First-principles data

[PBEsol+DMFT] AlB2-type titanium diboride (TiB2) (space group No. 191): electronic specific-heat coefficient γ = 1.074 mJ/(mol K²); vs experiment: Sommerfeld coefficient 1.08 mJ/(mol K²)
[PBEsol+DMFT] SrNiGeN (space group No. 129), (100) surface, 5.6 Å film: electronic specific-heat coefficient γ = 6.388 mJ/(mol K²)
[PBEsol+DMFT] WMo₂CrN₄ (tungsten molybdenum chromium nitride) (space group No. 187), (112̄0) surface, 4.2 Å film: electronic specific-heat coefficient γ = 15.464 mJ/(mol K²)
[PBEsol+DMFT] ZrPd2P2 (space group P-3m1): electronic specific-heat coefficient γ = 8.170 mJ/(mol K²)
[PBEsol+DMFT] SrPd₂P₄ (strontium palladium phosphide) (space group No. 139): electronic specific-heat coefficient γ = 2.569 mJ/(mol K²)
[PBEsol+DMFT] Hf2Ti4NiSb (space group Pm), +1.6% biaxial strain in the (100) plane, other dimensions held: electronic specific-heat coefficient γ = 17.856 mJ/(mol K²)
[PBEsol+DMFT] ZrTaTi2Ge2 (space group P4mm): electronic specific-heat coefficient γ = 13.878 mJ/(mol K²)
[PBEsol+DMFT] ZrCo2Sb (space group P63/mmc): electronic specific-heat coefficient γ = 12.296 mJ/(mol K²)
[PBEsol+DMFT] Mn2B2Ge (space group Cmmm): electronic specific-heat coefficient γ = 29.460 mJ/(mol K²)
[PBEsol+DMFT] Co-Ru-Pd compound CoRu₂Pd₃ (space group No. 155): electronic specific-heat coefficient γ = 45.480 mJ/(mol K²)
[PBEsol+DMFT] Mo3W (space group Pm-3n), on the lattice of Ta3W: electronic specific-heat coefficient γ = 4.052 mJ/(mol K²)
[PBEsol+DMFT] Ti₆CoS₂ (titanium cobalt sulfide) (space group No. 189), (101̄0) surface, 5.8 Å film: electronic specific-heat coefficient γ = 32.130 mJ/(mol K²)